DFT results

According to r2SCAN, YCo2Ni (R-3m) has a principal component of the electric field gradient at the cobalt site of 2.76 ×10²¹ V/m², a cobalt electric field gradient (EFG) asymmetry parameter of 0.53, a Co quadrupolar coupling magnitude of 28.1 MHz and a highest-frequency Co NQR line of 5.84 MHz.
According to r2SCAN, monoclinic RbBa2ReN4 (P21) has a principal component of the electric field gradient at the rubidium site of -5.03 ×10²¹ V/m², a rubidium electric field gradient (EFG) asymmetry parameter of 0.24, a Rb quadrupolar coupling magnitude of 16.2 MHz, a highest-frequency Rb NQR line of 8.20 MHz, a principal component of the electric field gradient at the rhenium site of 11.0 ×10²¹ V/m² and a rhenium electric field gradient (EFG) asymmetry parameter of 0.31.
According to r2SCAN, triclinic Pd8BiSe2 (P-1) has a principal component of the electric field gradient at the bismuth site of -39.5 ×10²¹ V/m², a bismuth electric field gradient (EFG) asymmetry parameter of 0.23, a Bi quadrupolar coupling magnitude of 403 MHz, a highest-frequency Bi NQR line of 66.9 MHz, a principal component of the electric field gradient at the selenium site of -3.82 ×10²¹ V/m² and a selenium electric field gradient (EFG) asymmetry parameter of 0.75.
At the r2SCAN level, CaMg4Au5 (P4/mmm) shows a principal component of the electric field gradient at the calcium site of -1.89 ×10²¹ V/m², a calcium electric field gradient (EFG) asymmetry parameter of 0.00, a Ca quadrupolar coupling magnitude of 1.87 MHz and a highest-frequency Ca NQR line of 0.400 MHz.